Computed values

Formula	Space group	Case	Functional	Result
mercury cadmium oxide (HgCdO2)	C2/m, No. 12	Hg 4f7/2 core level	DFT-HSE06	binding energy relative to the valence band maximum 98.37 eV
lithium silver fluoride (Li3Ag5F8)	R-3m, No. 166	-	DFT-r2SCAN	energy above the hull (EAH) 71 meV/atom; cohesive energy 3.47 eV atom⁻¹; theoretical density 6.02 g/cm3